Computed values

## CuMnO6W (space group P42nm, No. 102)
r2SCAN meta-GGA results
TN: 125 K
mean-field ordering temperature: 191 K
ΘCW: -67 K
spin-wave velocity along the fastest direction: 12 km/s